Simulation summary

HSE06 gives tetragonal FeTaV (P4/nbm, tetragonal) a unit cell volume of 337.1 Å³, a number of atoms in the cell of 24 and a volume per atom of 14.05 Å³.
vdW-DF predicts that tetragonal GeO₃Ti (P4mm, tetragonal) has a unit cell volume of 69.23 Å³ and a number of formula units Z of 1.
PBE+D3(BJ) predicts that rhombohedral Sb₂Se₃ (R-3m, rhombohedral) has a unit cell volume (hexagonal axes) of 393.9 Å³ and a number of formula units Z of 3.
r2SCAN predicts that ScNiCu (Cmcm) has a unit cell volume of 174.1 Å³ and a number of atoms in the cell of 12.
PBEsol gives trigonal BrCuINa (P3m1, trigonal) a unit cell volume (Z = 1) of 120.3 Å³.
r2SCAN gives Ga2O3 (C2/c) a unit cell volume (Z = 16) of 828.0 Å³ and a volume per atom of 10.35 Å³.
PBEsol gives monoclinic CdHgPbS₄Zn (Cm, monoclinic) a unit cell volume (16 atoms) of 395.9 Å³.
r2SCAN predicts that tetragonal LiP₄Ru₄Zn (I4mm, tetragonal) has a unit cell volume of 318.4 Å³ and a number of atoms in the cell of 20.
r2SCAN+D4 predicts that tetragonal CS₂ (P4₂/mnm, tetragonal) has a unit cell volume of 162.4 Å³ and a number of atoms in the cell of 6.
HSE06 gives rhombohedral AlGa₂N₅Tl₂ (R3m, rhombohedral) a unit cell volume (hexagonal axes) of 399.4 Å³, a number of atoms in the cell of 30 and a volume per atom of 13.31 Å³.
SevenNet-0 (machine-learned potential) gives tetragonal CeGe₃Ir (I4mm, tetragonal) a unit cell volume of 198.4 Å³ and a number of formula units Z of 2.
PBEsol predicts that orthorhombic BN₃ScY (Imm2, orthorhombic) has a unit cell volume of 139.2 Å³ and a number of atoms in the cell of 12.
HSE06 gives In4PSb3 (R3m) a unit cell volume (hexagonal axes, 24 atoms) of 783.1 Å³.
PBE gives tetragonal RhSn₂ (I4/mcm, tetragonal) a unit cell volume (Z = 4) of 243.0 Å³.
PBEsol predicts that orthorhombic Ca₂Cd₃LaPdPt₂ (Amm2, orthorhombic) has a unit cell volume (18 atoms) of 396.4 Å³.
r2SCAN+U+rVV10 gives triclinic AsCoCuO₅ (P-1, triclinic) a unit cell volume of 157.4 Å³ and a number of atoms in the cell of 16.
r2SCAN gives monoclinic Al₂Cu₂O₅ (C2/m, monoclinic) a unit cell volume (36 atoms) of 348.1 Å³.
r2SCAN gives tetragonal CrGaPd₆ (P4/mmm, tetragonal) a unit cell volume of 117.4 Å³ and a number of formula units Z of 1.
EAM (force field) gives Fe2CoNi (P4/mmm) a unit cell volume (Z = 3) of 136.4 Å³ and a volume per atom of 11.37 Å³.
r2SCAN+rVV10 predicts that monoclinic Au₂I₃Li (C2/m, monoclinic) has a unit cell volume of 786.0 Å³ and a number of atoms in the cell of 24.
PBEsol gives monoclinic BrClCsHgI (P2₁/m, monoclinic) a unit cell volume (Z = 2) of 420.9 Å³.
BEEF-vdW predicts that La3Al (I4/mmm) has a unit cell volume (8 atoms) of 247.7 Å³.
PET-OMAD-S+D3(BJ) (machine-learned potential) predicts that rhombohedral C₃H₁₂InN (R3m, rhombohedral) has a unit cell volume (hexagonal axes, 51 atoms) of 512.9 Å³ and a volume per atom of 10.06 Å³.
HSEsol predicts that hexagonal AlInO₃ (P6₃/mmc, hexagonal) has a unit cell volume (10 atoms) of 106.1 Å³.
OFR2 gives cubic Au₂Si (Fm-3m, cubic) a unit cell volume of 211.4 Å³ and a number of formula units Z of 4.
r2SCAN+U predicts that rhombohedral Cr₂O₆TcZn (R3, rhombohedral) has a unit cell volume (hexagonal axes, 30 atoms) of 306.9 Å³ and a volume per atom of 10.23 Å³.
r2SCAN+rVV10 predicts that tetragonal As₃In₄Te (I-42m, tetragonal) has a unit cell volume of 497.9 Å³, a number of formula units Z of 2 and a volume per atom of 31.12 Å³.
BLYP predicts that cubic Ag₃HfS₄Tl (P-43m, cubic) has a unit cell volume (Z = 1) of 276.3 Å³.
PBEsol+D3 predicts that β-cristobalite-type GeO2 (I-42d) has a unit cell volume of 180.2 Å³ and a number of atoms in the cell of 12.
r2SCAN gives cubic Cd₃MgO (Pm-3m, cubic) a unit cell volume of 100.0 Å³ and a number of atoms in the cell of 5.
r2SCAN predicts that triclinic Ca₂Ge₃O₁₀Si (P-1, triclinic) has a unit cell volume of 175.1 Å³ and a number of formula units Z of 1.
r2SCAN+rVV10 predicts that orthorhombic AgCsTe₃Zr (Cmcm, orthorhombic) has a unit cell volume of 797.5 Å³ and a number of atoms in the cell of 24.